Computed values

SrNb4O6 (space group P4/mmm); r2SCAN; absorption of a small sphere in water (400 to 700 nm): 22 μm²/μm³; absorption of a small sphere in water (700 to 1350 nm): 8.5 μm²/μm³
MgPt2In (space group Pmm2); r2SCAN; absorption of a small sphere in water (400 to 700 nm): 22 μm²/μm³; absorption of a small sphere in water (700 to 1350 nm): 5.5 μm²/μm³